Cu as an interstitial at the interface of TiSi(111) on Si(001), 1.12×10¹⁴ per cm² by r2SCAN (remark: another sort of site lies lower; a nearly equal site gives another shift; an idealized interface; this method failed its lab check) → relative energy of an interstitial in bulk silicon (main interface site as zero) 1.60 eV, ΔE (interface interstitial minus main interface site) 0.00 eV, total energy with the impurity replacing Si in the first atomic layer of Si minus that with it at the main interface site -0.32 eV, energy of the interstitial configuration in the interior of the TiSi layer, measured from the primary interface site 2.10 eV, energy for Si-site substitution in the TiSi interior with respect to the main interfacial site 1.17 eV
La substituting for Si at the Si(110)/SiO₂ interface (abrupt model), 1.59×10¹⁴ per cm² by HSE06 (remark: energies inside the insulator are largely the cost of charging the slab; an idealized interface; this method failed its lab check) → substitutional impurity energy in the bulk of the silicon, referenced to the principal interfacial site 2.94 eV, energy of the dopant on an interfacial Si site with respect to the main interface site 0.00 eV